Crystal & Space group & Method & Remark & Net magnetic moment [μB/formula unit] \\
\hline
Ga$_{2}$MoAs$_{4}$ & I$\bar{4}$ & r2SCAN meta-GGA & - & 0.00 \\
VCaSi$_{2}$O$_{6}$ & C2/c & r²SCAN+U & - & 0.00 \\
CdHgPtGd & F$\bar{4}$3m & DFT (PBE) & another spin order may be lower & 7.16 \\
ScCl & R$\bar{3}$m & r2SCAN meta-GGA & - & 0.85 \\